Computed values

[r2SCAN] zinc-blende ZnTe, La_i diffusion, 3+ charge state (remark: The r2SCAN search in the smaller supercell gave a path whose top lies 0.3 eV above this path's highest saddle in that same cell; this method missed its lab check): 3D migration barrier = 0.65 eV
[RPA+ on r2SCAN's orbitals] bixbyite yttrium(III) oxide, Cl_i diffusion, 1+ charge state (remark: this method missed its lab check): 3D migration barrier = 1.77 eV
[r2SCAN] diamond-cubic carbon [Fd-3m], Hf_i diffusion, neutral charge state: 3D migration barrier = 3.27 eV
[r2SCAN] zinc-blende boron nitride [F-43m], Ta_i diffusion, 2+ charge state, unpaired electrons: 1: 3D migration barrier = 2.36 eV